First-principles data

anisotropic Eliashberg theory in r2SCAN gives AlB2-type HfB2 an anisotropic Eliashberg Tc (r2SCAN) of 0.0 K.

DFT-HSE06 predicts that the tetragonal AgInS2(101)/tetragonal CuGaSe2(101) heterointerface, fit 2 (remark: not checked against measurements) has an Ev(film) - Ev(substrate) of -0.71 eV and an Ec(film) - Ec(substrate) of -0.63 eV.

r2SCAN+D3 predicts that Zr2SnC MAX phase has a ΔEf of -0.9 eV atom⁻¹.

DFT-HSE06 predicts that Zn2BeO3 [Cmc21] has an average volume per atom of 10 Å³/atom.

r2SCAN with HSE06 band edges gives largely disordered BaTi deposited on a-HfO2 (remark: a learned potential made the glass; doubtful) a p-SBH of 4.585 eV.

r2SCAN+rVV10 predicts that (HPOCl3)(AsF6) [Pnma] has an O quadrupolar coupling constant CQ (absolute value) of 7.68 MHz and a highest O NQR frequency of 2.16 MHz.

DFT-r2SCAN gives Ag2ZnSn [P4/mmm, no. 123] a distance between nearest silver atoms of 2.94 Å and a Zn–Sn nearest-neighbor distance of 2.94 Å.

AM05 gives Sn5Ge2Si3 [R3m, no. 160] an electronic DOS in a window of about ±0.2 eV centered on the Fermi energy of 0.178 states/eV per atom.

DFT-r2SCAN predicts that TiPt2 [Immm, no. 71] has a stiffness matrix element C11 of 321 GPa, a stiffness matrix element C12 of 214 GPa, a stiffness matrix element C13 of 140 GPa, a stiffness matrix element C22 of 320 GPa, a stiffness matrix element C23 of 222 GPa and a stiffness matrix element C33 of 332 GPa.

r2SCAN+U gives Ba2YV2F11 [P3_2, no. 145] a principal EFG component Vzz at the Y site of -10.3 ×10²¹ V/m² and a ηQ(Y) of 0.32.

r2SCAN+rVV10 predicts that Ag3TaSe3S [R3m, no. 160] has an average on-site harmonic force constant for silver of 70 N/m, an average on-site harmonic force constant for tantalum of 333 N/m, an average on-site harmonic force constant for selenium of 139 N/m and an average on-site harmonic force constant for sulfur of 157 N/m.

DFT-r2SCAN gives Ce2PuN2Te2 [C2/m, no. 12] a μ_0M_s of 0.41 T and a P(EF) of 100 %.

DFT-HSE06 gives Ba3CaFe2O9 [P6_3/mmc, no. 194] a largest magnitude of the magnetisation integrated over one Fe-centred atomic sphere of 2.56 μ_B.

r2SCAN+rVV10 predicts that P42/nmc ZrO2(100) on Imma Zn2SnO4(100) [spinel (110)] has an interfacial work of separation of 2.15 J m⁻², a minimum atom–atom distance between film and substrate of 1.93 Å and an interfacial dipole energy of -2.06 eV.

r2SCAN+rVV10 gives Im-3m W(110) on P213 RhSi(100), fit 3 an interfacial work of separation of 4.25 J m⁻², a minimum atom–atom distance between film and substrate of 2.53 Å and a work function difference (film minus the substrate) of 0.252 eV.

r2SCAN+rVV10 gives hexagonal Ta4AlC3(0001) on top of hexagonal WC(10-11) an interfacial work of separation of 5.27 J m⁻², a minimum atom–atom distance between film and substrate of 2.35 Å and a work function difference (film minus the substrate) of 0.736 eV.